- kesterite-type Cu₂ZnGeTe₄: r2SCAN+rVV10 field gradient's asymmetry (Te) 0.25
- rubidium sodium magnesium fluoride Rb₄NaMg₃F₁₂ [#229]: r2SCAN field gradient's asymmetry (Mg) 0.00, quadrupole coupling size (Mg) 11.1 MHz, highest NQR line (Mg) 3.33 MHz
- rubidium sodium cadmium fluoride Rb₄NaCd₃F₁₂ [#229]: r2SCAN field gradient's asymmetry (Cd) 0.00
- lanthanum chromium titanium oxide LaCr₃Ti₄O₁₂ [#204]: r2SCAN+U field gradient's asymmetry (Ti) 0.00, quadrupole coupling size (Ti) 16.2 MHz, highest NQR line (Ti) 3.46 MHz, field gradient Vzz (O) -1.62 ×10²¹ V/m², field gradient's asymmetry (O) 0.21, quadrupole coupling size (O) 1.00 MHz
- Mg8IrAg2 [Immm]: r2SCAN field gradient's asymmetry (Ag) 0.98
- double perovskite Ca₂FeMoO₆: r2SCAN+U field gradient's asymmetry (Mo) 0.59
- Hg2Ni2SF6 [Fd-3m]: r2SCAN+U field gradient's asymmetry (F) 0.29
- Co-Ru-Ir compound CoRuIr₂ [#139]: r2SCAN field gradient's asymmetry (Co) 0.00, field gradient Vzz (Ru) -1.01 ×10²¹ V/m², field gradient's asymmetry (Ru) 0.00